Computed values

Pa(SO4)2Br (P-3m1) by r²SCAN → electron effective mass 5.00 m_e
C14H13BrO3 (P-1) by r2SCAN+rVV10 → electron effective mass 9.50 m_e
SnPb2TeO4Br2 (Amm2) by PBEsol → electron effective mass 0.32 m_e
GaAl4P2N3 (C2) by r²SCAN → electron effective mass 0.34 m_e
Ba2BiFeS5 (Pnma) by r2SCAN+rVV10 → electron effective mass 3.80 m_e
SnTeS4 (Pmn21) by LDA → electron effective mass 0.22 m_e
ZrAs2O7 (P2_1/c) by r²SCAN → electron effective mass 1.00 m_e
Li2CaNpBr8 (P-1) by r2SCAN+rVV10 → electron effective mass 12.00 m_e
LaY3Ti4O12 (Pm) by r2SCAN+U → electron effective mass 3.00 m_e
CaAl2B28 (P1) by r²SCAN → electron effective mass 0.93 m_e
TaVO5 (P4/n) by r²SCAN → electron effective mass 1.00 m_e
VFe4AlSi2 (R-3m) by r²SCAN → electron effective mass 3.70 m_e
Tutton salt Tl2Mg(SO4)2·6H2O by r²SCAN → electron effective mass 1.00 m_e
TlIn2WF8 (C2/m) by r2SCAN+U → electron effective mass 0.68 m_e
Li3Zn(CO3)(PO4) (P2_1) by r²SCAN → electron effective mass 0.64 m_e
BaNb(BO3)2 (R-3) by r²SCAN → electron effective mass 2.40 m_e
CaPbC2O6 (R-3) by SCAN (remark: doubtful) → electron effective mass 1.26 m_e
C7H7ClO4 (P-1), under 2 GPa by PBEsol+D3(BJ) (remark: doubtful) → electron effective mass 6.13 m_e
BaSe2 (C2/m) by r2SCAN+rVV10 → electron effective mass 0.23 m_e
RbOsO4 (I41/a) by r²SCAN → electron effective mass 5.90 m_e
MnGa2I6Cl2 (C2/m) by r2SCAN+U+rVV10 → electron effective mass 0.76 m_e
AgAuSrO2 (C2/c) by LAK → electron effective mass 0.87 m_e
Rb2ThMo3O12 (C2/c) by r²SCAN → electron effective mass 7.10 m_e
C14H16N2O3 (P-1) by r2SCAN+rVV10 → electron effective mass 6.70 m_e
C18H4Cl4N4S4 (P-1), under 2 GPa by LDA (remark: doubtful) → electron effective mass 0.91 m_e
L-SbOF (Pnma) by r2SCAN+rVV10 → electron effective mass 0.85 m_e
C18H17NO4 (P2_1) by r2SCAN+rVV10 → electron effective mass 9.50 m_e
LiNd4AuO8 (Cmmm) by r²SCAN → electron effective mass 1.30 m_e
SrAlOsO5 (C2/c) by r²SCAN → electron effective mass 1.70 m_e
MgPbBr4 (P2/m), freestanding sheet, 1 monolayer by LDA → electron effective mass 0.36 m_e
RbSrIrH6 (F-43m) by r²SCAN → electron effective mass 0.67 m_e
CsLiTeBr4Cl2 (C2), under 8 GPa by optB88-vdW (remark: doubtful) → electron effective mass 1.13 m_e